Formula, Symmetry, Case, Theory, Remark, Result
Sr2CaO3, P-3m1, "interstitial H, in the growth that favours it most", r2SCAN with HSE06 band edges, -, formation energy with Fermi level at valence band top (charge +1) -1.44 eV; formation energy with Fermi level at valence band top (charge -1) 5.51 eV
Tl2W2O7, P21/c, -, r²SCAN, -, volume 15.4 Å³/atom
MgRh5, Cm, -, r²SCAN, -, field gradient Vzz (Mg) 1.13 ×10²¹ V/m²; field gradient's asymmetry (Mg) 0.28; quadrupole coupling size (Mg) 5.44 MHz; highest NQR line (Mg) 1.61 MHz
WO3, Pnma, hole-type charge carriers, HSE06 + spin-orbit coupling, -, highest power factor over relaxation time (300 K) 30 ×10¹⁰ W/(m K² s); highest power factor over relaxation time (600 K) 61 ×10¹⁰ W/(m K² s); highest power factor over relaxation time (900 K) 80 ×10¹⁰ W/(m K² s)
UPu4O10, I4/m, -, r2SCAN+U, -, volume 13.3 Å³/atom
P21/c Sr2B2O5(001) on Pnma YCrO3(100), -, -, r2SCAN+rVV10, -, work of separation 1.28 J/m²; shortest distance across 2.30 Å; interface dipole -1.23 eV
ordered ZnTe0.75Se0.25, P-43m, hole-type charge carriers, PBEsol on HSE06 bands + spin-orbit coupling, -, highest phonon energy 27 meV
V3CrW2, Amm2, -, WC, -, density of states within about 0.4 eV of the Fermi level 0.936 states/eV per atom
LaBiSc2O6, Imm2, -, GGA-PBEsol, -, mean electronic relative permittivity 5.943; long-wavelength refractive index (mean over directions) 2.438
GaMoO4F, P4/nmm, -, r²SCAN, -, quadrupole coupling size (Mo) 4.29 MHz; highest NQR line (Mo) 1.29 MHz; field gradient Vzz (O) 5.70 ×10²¹ V/m²; field gradient's asymmetry (O) 0.26; quadrupole coupling size (O) 3.53 MHz; highest NQR line (O) 1.04 MHz
Mg3YNi8, R3m, "Cd substituting for Mg (next to 4 Mg and 12 Ni), 1 in 12", r²SCAN, -, density of states within about 0.4 eV of the Fermi level 0.883 states/eV per atom
MgPt, P4/mmm, -, r²SCAN, -, net moment 0.00 μB/atom
Ba3AgSn3, C2/m, -, r²SCAN, -, "electrons per atom (filled shells, Sn 5p) 3.6; band centre from the Fermi level (filled shells, Sn 5p) -1.49 eV"
ordered LaP0.2As0.8(010), Immm, 9.1 Å thin film, HISS, doubtful: this k-mesh is coarse for a metal, surface ionization energy 4.04 eV
Hf4NbC5, R-3m, "(0001) surface, ending in half a plane of Nb over C", r²SCAN, -, work function 3.03 eV
Ag2BeSiTe4, I-4, -, r2SCAN with spin-orbit coupling, -, valley splitting of the valence edge in r2SCAN 0.000 meV
AgBC4N4, P-43m, -0.8% uniaxial strain along [001], HSE06+BSE, -, binding energy of the lowest direct exciton 1.932 eV; energy of the lowest bright exciton 4.317 eV; refractive index at 589 nm with excitons 1.712
Mo2Mn6P3, Pmmn, -, r²SCAN, -, field gradient Vzz (Mo) -2.83 ×10²¹ V/m²; field gradient's asymmetry (Mo) 0.72; quadrupole coupling size (Mo) 1.50 MHz; highest NQR line (Mo) 0.417 MHz
Zr6CoAu2, P-62m, -, r²SCAN, -, unscreened plasma energy of free electrons 3.16 eV; least unscreened plasma energy over polarisations 2.38 eV; lowest plasmon 14.93 eV; plasmonic quality −ε1/ε2 at 633 nm 0.29; sunlight absorbed by an opaque piece 39 %; daylight through a 10 nm film 24 %
CaTh(BO3)2, R-3, -, r2SCAN + spin-orbit coupling, -, valence spin splitting 0.00 meV; valence spin splitting coefficient α 0.00 eV Å; conduction spin splitting 0.00 meV; conduction spin splitting coefficient α 0.00 eV Å
Hf6CuP2, P-62m, -, r²SCAN, -, interband ε2 (3 eV) 14; interband ε2 (5 eV) 13
MnCoCuZn, F-43m, -, r²SCAN, -, site moments (Mn) 3.55 μB; site moments (Co) 1.57 μB; site moments (Cu) 0.11 μB; site moments (Zn) -0.06 μB
YAuSe2, R-3m, constrained to the YAuS2 lattice, G0W0+BSE, -, binding energy of the lowest direct exciton 0.258 eV; refractive index at 589 nm with excitons 2.800
CsTe2O6, R-3m, at 600 K, r²SCAN, -, lattice thermal conductivity (a) 1.5 W/(m K); lattice thermal conductivity (b) 1.5 W/(m K); lattice thermal conductivity (c) 1.5 W/(m K)